We ran PBEsol + spin-orbit coupling on η-Sn4Au (Ccce, #68) and found that its superconducting gap is 0.30 meV, its gap spread is 26 %, its London penetration depth is 49 nm, its coherence length is 320 nm, its Sommerfeld coefficient with phonon enhancement is 8.9 mJ/(K² mol of formula units) and its states of both spins at Fermi level is 0.44 per eV per atom.

We ran DFT (r2SCAN) on monoclinic IrHoF7 (P21, #4) (remark: 4f levels left out) and found that its energy above hull is 0.0 meV/atom, its density is 6.45 g/cm³, its net moment without 4f moments is 1 μB per formula unit and its formation energy with spin-orbit coupling is -2.949 eV/atom.